Simulation summary

1. Cs2Co3ZrF12 (space group R-3m): PBE+U unit-cell volume (hexagonal axes, Z = 3) 960.1 Å³
2. tetragonal BaO2 (space group I4/mmm): vdW-DF-cx unit-cell volume 98.94 Å³, number of atoms in the cell 6
3. Mg24HgZn7O32 (space group P-42m): HSEsol unit-cell volume (Z = 1) 600.3 Å³
4. O6Sr2TiZr (space group Fm-3m): CHGNet 0.3.0 (machine-learned potential) unit-cell volume 539.6 Å³, number of atoms in the cell 40, volume per atom 13.49 Å³
5. Co2NiPt3 (space group Cmmm): DFT-r2SCAN unit-cell volume (Z = 2) 160.0 Å³, volume per atom 13.33 Å³
6. stannite Cu2CdSnSe4 (space group I-42m): vdW-DF-cx unit-cell volume 389.8 Å³, number of formula units Z 2
7. Ni6Sc12Si (space group Im-3): DFT-r2SCAN unit-cell volume (38 atoms) 713.3 Å³, volume per atom 18.77 Å³
8. galena (lead sulfide): DFT-PBEsol unit-cell volume 204.8 Å³, number of atoms in the cell 8, volume per atom 25.60 Å³
9. Cu3LaPtY3 (space group Pmm2): MACE-MPA-0 (machine-learned potential) unit-cell volume (8 atoms) 183.3 Å³
10. AuTiZr (space group Imma): DFT-PBEsol unit-cell volume (12 atoms) 219.9 Å³
11. CdGa4Se7 (space group C2/c): SevenNet-0+D3(BJ) (machine-learned potential) unit-cell volume (48 atoms) 1239 Å³
12. GaLiNiZr (space group F-43m): DFT-r2SCAN unit-cell volume (16 atoms) 224.5 Å³